compound	space group	method	cell volume (hexagonal axes) [Å³]	number of formula units Z
AuF$_{2}$H$_{2}$Lu	R3m, no. 160	PBE+D3	254.6	3
As$_{4}$In$_{7}$P$_{2}$Sb	R3m, no. 160	HSE06	1199	3